formula	symmetry	method	remark	result
cubic ThRu4Sb12	Im-3	r2SCAN meta-GGA	-	volume of the conventional unit cell (34 atoms) 808.9 Å³; volume per atom 23.79 Å³
tetragonal Fe6Co9Cu	P4/mmm	r2SCAN meta-GGA	-	volume of the conventional unit cell (16 atoms) 180.8 Å³
monoclinic GeSiN2O	Cm	DFT (PBE)	-	volume of the conventional unit cell 261.8 Å³; number of formula units Z 4; volume per atom 13.09 Å³
trigonal Mn2SnNi9	P-3m1	MACE-MPA-0 (machine-learned potential)	-	volume of the conventional unit cell 143.1 Å³; number of formula units Z 1; volume per atom 11.92 Å³
tetragonal KNiFeAs2	I-4m2	DFT (PBE)	-	volume of the conventional unit cell 200.1 Å³; number of formula units Z 2
rhombohedral GaBP2	R3m	PET-MAD-S 1.6 (machine-learned potential)	-	volume of the conventional unit cell (hexagonal axes, Z = 3) 188.6 Å³; volume per atom 15.72 Å³
monoclinic Cu2HgSiSeTe3	Cm	DFT (PBEsol)	-	volume of the conventional unit cell (16 atoms) 414.9 Å³; volume per atom 25.93 Å³
rhombohedral K2BiSbO6	R3	DFT (PBE)	-	volume of the conventional unit cell (hexagonal axes) 510.9 Å³; number of atoms in the cell 30
tetragonal ordered Ge0.5Si0.5O2	I41md	r2SCAN meta-GGA	-	volume of the conventional unit cell 205.0 Å³; number of atoms in the cell 24
pyrochlore Y2Pt2O7	-	r2SCAN meta-GGA	-	volume of the conventional unit cell (88 atoms) 1057 Å³
ZrNb5C6	C2/m	r2SCAN meta-GGA	-	volume of the conventional unit cell 276.2 Å³; number of atoms in the cell 24
cubic TiCuPtAl	F-43m	r²SCAN-L	-	volume of the conventional unit cell 230.6 Å³; number of formula units Z 4
wurtzite ZnSe	-	CHGNet 0.3.0 (machine-learned potential)	-	volume of the conventional unit cell 94.87 Å³; number of formula units Z 2
Sc3AlN4	P-6m2	PET-MAD-S 1.6 (machine-learned potential)	-	volume of the conventional unit cell 100.4 Å³; number of formula units Z 1; volume per atom 12.54 Å³
Ag5Ge	Amm2	PET-OMat-S (machine-learned potential)	-	volume of the conventional unit cell (Z = 2) 213.2 Å³
cubic Lu3FeSb	Pm-3m	DFT (PBEsol)	-	volume of the conventional unit cell (5 atoms) 119.3 Å³; volume per atom 23.87 Å³
hexagonal ZrNbRh6	P63/mmc	r2SCAN meta-GGA	-	volume of the conventional unit cell 236.8 Å³; number of atoms in the cell 16; volume per atom 14.80 Å³
hexagonal Nb3Ag2	P63/mmc	r2SCAN meta-GGA	-	volume of the conventional unit cell (Z = 2) 203.9 Å³
orthorhombic Zn2HfO4	Cmmm	MS2	-	volume of the conventional unit cell 164.9 Å³; number of formula units Z 2; volume per atom 11.78 Å³
B2 ErZn	-	DFT (PBEsol)	-	volume of the conventional unit cell (Z = 1) 43.11 Å³; volume per atom 21.55 Å³
trigonal Hf2Nb	P-3m1	DFT (PBEsol)	-	volume of the conventional unit cell (Z = 2) 125.2 Å³
orthorhombic Au2Cu	Cmcm	PET-MAD-S 1.6 (machine-learned potential)	-	volume of the conventional unit cell 189.5 Å³; number of atoms in the cell 12
HfZrNiGa3	R3m	r2SCAN meta-GGA	-	volume of the conventional unit cell (hexagonal axes) 286.2 Å³; number of formula units Z 3
tetragonal KNi2Te2	I4/mmm	vdW-DF3-opt1	-	volume of the conventional unit cell 231.2 Å³; number of formula units Z 2; volume per atom 23.12 Å³
SrPbMgMoO6	I-4	AM05	-	volume of the conventional unit cell (Z = 2) 248.3 Å³
tetragonal Gd2YbTlN	P4/mmm	r2SCAN meta-GGA	-	volume of the conventional unit cell (5 atoms) 113.8 Å³; volume per atom 22.75 Å³
cubic CdCl2	Fm-3m	PET-MAD-S 1.6+D3(BJ) (machine-learned potential)	-	volume of the conventional unit cell 272.8 Å³; number of atoms in the cell 12
tetragonal PrScAgZn	P4mm	DFT (PBEsol)	-	volume of the conventional unit cell 83.08 Å³; number of atoms in the cell 4
tetragonal TaAu	P4/nmm	BLYP	doubtful: it relaxed to a cell whose proportions differ from the given one's by over 8%	volume of the conventional unit cell (4 atoms) 75.49 Å³
LaInSeS	Pm	r2SCAN meta-GGA	-	volume of the conventional unit cell (Z = 1) 102.8 Å³; volume per atom 25.71 Å³
orthorhombic Sr2LiAgP2	Pmm2	HSE06 hybrid DFT	-	volume of the conventional unit cell (Z = 2) 276.9 Å³; volume per atom 23.07 Å³
rhombohedral GaAl4P2As3	R3m	SevenNet-l3i5 (machine-learned potential)	-	volume of the conventional unit cell (hexagonal axes) 671.1 Å³; number of formula units Z 3